First-principles data

| formula | space group | system | method | remark | result | expt. |
|---|---|---|---|---|---|---|
| Ca$_{3}$Rh$_{4}$Al$_{12}$ | P6$_{3}$/mmc, #194 | - | r²SCAN | - | wavelength (dip in reflectance) 620 nm; reflectance (dip in reflectance) 43 % | - |
| MnSnO$_{4}$ | P2$_{1}$/c, #14 | - | r2SCAN+U | - | volume 10.7 Å³/atom | - |
| YF$_{3}$(010) [Pnma] on PbS(100) [Fm$\bar{3}$m] | - | - | r2SCAN+rVV10 with HSE06 band edges | - | valence offset (film less substrate) -6.67 eV | - |
| ordered Mg$_{2}$SnS$_{1.5}$Se$_{1.5}$ | Cm, #8 | - | PBEsol | - | mean distance from the Mg site to its 6 nearest neighbours 2.729 Å | - |
| LiTlPo | P4/nmm, #129 | - | HSE06 | - | computed least direct gap 1.67 eV; computed band gap with spin-orbit coupling 0.70 eV; computed least direct gap with spin-orbit coupling 1.10 eV | - |
| Pb2UTeO8 | P21/c | at 300 K | r²SCAN | - | lattice thermal conductivity (a) 2.1 W/(m K); lattice thermal conductivity (b) 2.3 W/(m K); lattice thermal conductivity (c) 2.3 W/(m K) | - |
| a-GeTeSe (atomic ratio Ge:Te:Se = 6:37:57) | - | - | r2SCAN+rVV10 | a learned potential made the glass | density 4.937 g/cm³; Young's modulus 17.485 GPa; mean coordination 2.204; mean bond length 2.546 Å; formation energy 0.050 eV/atom | - |
| Sr$_{2}$CuZn$_{7}$ | P$\bar{4}$m2, #115 | - | r²SCAN | - | elastic constant (C11) 96.7 GPa; elastic constant (C12) 24.7 GPa; elastic constant (C13) 50.4 GPa; elastic constant (C33) 71.6 GPa; elastic constant (C44) 21.2 GPa; elastic constant (C66) 13.0 GPa | - |
| C$_{6}$H$_{4}$Cl$_{2}$MnN$_{2}$ | P2$_{1}$/c, #14 | - | r2SCAN+rVV10 | - | vibrational free energy (50 K) 166 meV/atom; vibrational free energy (100 K) 164 meV/atom; vibrational free energy (200 K) 155 meV/atom; vibrational free energy (298 K) 140 meV/atom; vibrational free energy (600 K) 72 meV/atom; vibrational free energy (1000 K) -61 meV/atom | - |
| Lu$_{2}$MgGe$_{2}$ | P4/mbm, #127 | - | r2SCAN with spin–orbit coupling | The undoped crystal's own electrons and holes change the coefficient by 10 μV/K or more up to 10²¹ per cm³ at 300 K, up to 10²¹ at 600 K and up to 10²¹ at 900 K, and the second set's often at heavier doping and lower temperature too. Those values hang on the overlap, and on giving electrons and holes the same relaxation time. r2SCAN can close a real gap. HSE06 gives these bands no gap | undoped conductivity over relaxation time (a, 300 K) 130 ×10¹⁸ per Ω m s; undoped conductivity over relaxation time (a, 600 K) 130 ×10¹⁸ per Ω m s; undoped conductivity over relaxation time (a, 900 K) 130 ×10¹⁸ per Ω m s; undoped conductivity over relaxation time (c, 300 K) 250 ×10¹⁸ per Ω m s; undoped conductivity over relaxation time (c, 600 K) 250 ×10¹⁸ per Ω m s; undoped conductivity over relaxation time (c, 900 K) 250 ×10¹⁸ per Ω m s | - |
| HfTiGaC | P-3m1 | Si substituting for C (next to 6 Ti), 1 in 8 | PBEsol | - | density of states within about 0.4 eV of the Fermi level 0.396 states/eV per atom | - |
| ordered Cd$_{0.25}$Hg$_{0.25}$Zn$_{0.5}$Se | P3m1, #156 | at a pressure of 2 GPa | r²SCAN | - | computed band gap 0.65 eV | - |
| Ta$_{5}$Mo$_{2}$ | C2/m, #12 | - | r²SCAN | - | states at the Fermi level 0.87 per eV per atom | - |
| ScPt$_{6}$Cu | P4/mmm, #123 | - | PET-OMat-S (machine-learned potential) | - | lowest optical phonon at the zone centre (negative if imaginary) 74.40 cm⁻¹ | - |
| antiperovskite Sc$_{3}$InC | - | - | LDA | - | volume 17.8 Å³/atom | - |
| BeGa2ThN4 | P3121 | - | r²SCAN | - | net moment 0.00 μB/atom | - |
| YGeSe | I4/mmm, #139 | - | r²SCAN | - | nearest neighbours (Ge–Ge) 2.73 Å; nearest neighbours (Y–Se) 2.86 Å | - |
| HfSiO$_{4}$(100) [I4$_{1}$/amd] on AlSb(110) [F$\bar{4}$3m] | - | - | r2SCAN+rVV10 with HSE06 band edges | - | valence offset (film less substrate) -4.77 eV; conduction offset (film less substrate) 0.96 eV | - |
| Y$_{10}$RuAl$_{3}$ | P6$_{3}$/mmc, #194 | - | r²SCAN | - | field gradient Vzz (Ru) 10.9 ×10²¹ V/m²; field gradient's asymmetry (Ru) 0.00; quadrupole coupling size (Ru) 121 MHz; highest NQR line (Ru) 36.2 MHz; field gradient Vzz (Al) -1.43 ×10²¹ V/m²; field gradient's asymmetry (Al) 0.73 | - |
| RbKTl2Br3Cl | Pm | - | LDA | - | computed band gap 2.88 eV | - |
| ScWN$_{3}$ | R3c, #161 | Nb$_\text{W}$ | DD-RSH-CAM | - | transition level above valence band (+3/-1) 1.01 eV; transition level below conduction band (+3/-1) 1.37 eV | - |
| IrRh$_{2}$Al$_{3}$ | P4/mmm, #123 | - | HSE06 | - | density of states within about 0.4 eV of the Fermi level 0.203 states/eV per atom | - |
| Sn2P2S6 | Pc | at 300 K | r2SCAN+rVV10 | - | lattice thermal conductivity 0.67 W/(m K); isotopically pure lattice thermal conductivity 0.67 W/(m K); lattice thermal conductivity in 100 nm grains 0.55 W/(m K); lattice thermal diffusivity 0.44 mm²/s; isochoric heat capacity 1.54 MJ/(m³ K); heat capacity weighted anharmonic linewidth percent of frequency 5.3 | thermal conductivity 0.5 W/(m K) (single crystal, 298 K, component along Cartesian axis 1) |
| BaBe2N2 | I4/mcm | at 600 K | r²SCAN | - | frequency below which heat is carried in 100 nm grains (50%) 345 cm-1; frequency below which heat is carried in 100 nm grains (90%) 552 cm-1 | - |